When Y2Sc2AlN5 (R-3m) is calculated with r2SCAN, the formation energy is -1.82 eV/atom.
We ran r2SCAN + SOC on hole transport in monoclinic SnGe₂F₈ (#12) and found that its highest power factor over relaxation time (300 K) is 19 ×10¹⁰ W/(m K² s), its highest power factor over relaxation time (600 K) is 25 ×10¹⁰ W/(m K² s) and its highest power factor over relaxation time (900 K) is 26 ×10¹⁰ W/(m K² s).
When ZrTi2CuGa2 (I4/mmm) is calculated with r2SCAN (remark: without LO-TO splitting), the highest zone-center phonon is 297 cm-1.
When triclinic SrAg₂SnSeS₃ (#1) is calculated with r2SCAN and r2SCAN+rVV10, the largest Pockels coefficient is 4.03 pm/V, the largest n3r is 68.9 pm/V and the largest n3r over the permittivity along the field is 5.07 pm/V.